First-principles data

crystal & space group & functional & result \\
\hline
LiTa2S6 & #162 & r2SCAN+D4 & calculated density 5.17 g/cm3; energy above the convex hull of competing phases 115 meV per atom; DOS at EF 0.58 per eV per atom \\
LaRhGa11 & #12 & r2SCAN & n(La 5d) per atom summed over filled states 2.1; normalized first moment of the occupied La 5d projected density of states about EF -2.62 eV; n(La 4f) per atom summed over filled states 0.2; normalized first moment of the occupied La 4f projected density of states about EF -1.20 eV; n(Rh 4d) per atom summed over filled states 8.4; normalized first moment of the occupied Rh 4d projected density of states about EF -2.98 eV \\
CaLaPt10Sb2 & #148 & r2SCAN & electronic density of states N(EF) with SO coupling 0.65 per eV per atom \\
Ba7Bi4O & #12 & r2SCAN+rVV10 & energy separation ΔE to the next valence band 0.14 eV \\